Simulation summary

compound; symmetry; system; theory; atomic volume [Å^3/atom]
cubic Ti-Mo compound TiMo₃; Fm3̄m, #225; (111) in-plane biaxial strain of +1%; BEEF-vdW; 15.9